Calculated properties

Within r2SCAN+U, MnO2 (manganese dioxide) (space group P2/m) is found to have a conventional cell volume of 248.6 Å³ and a number of formula units Z of 8.
W2MoGeSi5 (space group Cm) was studied in PET-MAD-S 1.6 (machine-learned potential), where its unit cell volume (18 atoms) equals 244.7 Å³ and its volume per atom equals 13.59 Å³.
tetragonal SrCuO2 was studied in rMS-RPBEl, where its conventional cell volume (Z = 1) equals 54.99 Å³.
Within PET-OMat-S (machine-learned potential), Sn2Zr2CGe3 (space group R3m) is found to have a unit-cell volume (hexagonal axes, 24 atoms) of 604.5 Å³ and a volume per atom of 25.19 Å³.
InAl3BSb5 (space group R3m) was studied in PET-MAD-S 1.6 (machine-learned potential), where its unit cell volume (hexagonal axes) equals 846.8 Å³ and its number of atoms in the cell equals 30.
Within PBEsol, Hg5SSe4 (space group R3m) is found to have a unit cell volume (hexagonal axes) of 849.0 Å³ and a number of formula units Z of 3.
Within PBEsol, Hf6FeNi (space group Fmmm) is found to have a conventional cell volume of 579.4 Å³ and a number of formula units Z of 4.
Ti3Cu2In3 (space group P-62m) was studied in PBEsol, where its unit cell volume (8 atoms) equals 134.8 Å³ and its volume per atom equals 16.85 Å³.
C18H14N2O2S2 (space group P21/c) was studied in SevenNet-0+D3(BJ) (machine-learned potential), where its unit cell volume equals 710.9 Å³ and its number of formula units Z equals 2.
UO2(OH)2·H2O (space group Cc) was studied in r2SCAN+rVV10, where its conventional cell volume equals 454.0 Å³ and its number of atoms in the cell equals 40.
Within OFR2, HfTiAsB (space group P63mc) is found to have a volume of the conventional unit cell of 122.6 Å³, a number of atoms in the cell of 8 and a volume per atom of 15.33 Å³.
orthorhombic dicalcium germanide was studied in r2SCAN-L, where its volume of the conventional unit cell equals 329.5 Å³, its number of formula units Z equals 4 and its volume per atom equals 27.46 Å³.